Computed values

r²SCAN with HSE06 band edges predicts that P on Ga's site in chalcopyrite InGaP2 in I-42d has a photoluminescence linewidth at 300 K for recombination of a valence-band hole with the defect in charge state +1 of 0.31 eV.
r²SCAN with HSE06 band edges predicts that a Mn atom occupying an As lattice site (MnAs) in orthorhombic diarsenic pentoxide (Wyck. 4a, frac. coords. 0.12 0.03 0.28) has a full width at half maximum of the emission band at 300 K for electron capture at charge +1 of 0.65 eV.
r²SCAN+rVV10 with HSE06 band edges gives a Cd monovacancy (VCd) in Cd2SSe2Zn in Cmc21 (remark: further charges may be stable) a full width at half maximum of the emission band at 300 K for electron capture at charge -1 of 0.37 eV.
r²SCAN with HSE06 band edges predicts that N on O's site in Sr6CaHf(BO3)6 in R-3 (site 18f at 0.04 0.16 0.38) has a full width at half maximum of the emission band at 300 K for electron capture at charge 0 of 0.79 eV.